Simulation summary

Calculations on C₆H₆Br₂Cl₂CuN₄ (P2₁/c, No. 14) with r2SCAN+rVV10 yield a unit cell volume of 546.4 Å³ and a number of atoms in the cell of 42.